formula & symmetry & functional & remark & B/G ratio & longitudinal wave speed c$_L$ [km/s] & transverse sound velocity [km/s] & average sound speed v$_{avg}$ [km/s] & Debye temperature [K] & minimum lattice contribution to the thermal conductivity [W/mK] \\
\hline
IrMoTa$_6$ & No. 139 & r2SCAN & metallic, and in good metals electrons carry most of the heat & 2.23 & 4.76 & 2.52 & 2.82 & 326 & 0.82 \\
In$_2$MgF$_4$ & No. 15 & r2SCAN & - & 2.16 & 2.84 & 1.52 & 1.70 & 198 & 0.50 \\
AlFeMnS$_4$ & No. 91 & r2SCAN & - & 2.27 & 6.13 & 3.23 & 3.61 & 407 & 1.0 \\
Au$_2$Cr & No. 12 & r2SCAN & metallic, and in good metals electrons carry most of the heat & 3.36 & 3.55 & 1.64 & 1.84 & 215 & 0.58 \\
PdMg$_3$Y$_4$ & No. 123 & r2SCAN & metallic, and in good metals electrons carry most of the heat & 2.08 & 4.43 & 2.40 & 2.68 & 269 & 0.59 \\
Au$_3$LaSr$_2$ & No. 65 & r2SCAN & metallic, and in good metals electrons carry most of the heat & 2.38 & 2.90 & 1.51 & 1.69 & 167 & 0.36 \\
Ba2BiV3O11 & P21/c & r2SCAN & - & 2.27 & 4.24 & 2.23 & 2.50 & 297 & 0.77 \\
NiMnTe4 & P2/m & r²SCAN+rVV10 & metallic, and in good metals electrons carry most of the heat & 2.52 & 3.10 & 1.58 & 1.77 & 181 & 0.41 \\